{"formula": "BiTiBaNaO6", "sg": "F-43m", "xc": "SCAN+rVV10", "unit cell volume [Å³]": 527.9, "number of formula units Z": 4}